Calculated properties

Li$_{2}$O in Pnma was studied in r2SCAN, where its oxygen electric field gradient (V$_{zz}$) equals 0.41 ×10²¹ V/m², its η of the EFG at O equals 0.65, its unsigned quadrupole coupling constant (QCC) of O equals 0.252 MHz and its maximum oxygen nuclear quadrupole resonance (NQR) frequency equals 0.071 MHz.

A (11$\bar{2}$0)-oriented slab of BaMgAu$_{2}$ (~14 Å thick, indexed on the ordered crystal's axes, outermost Au replaced by Cu) was studied in PBEsol, where its work function Φ equals 3.10 eV.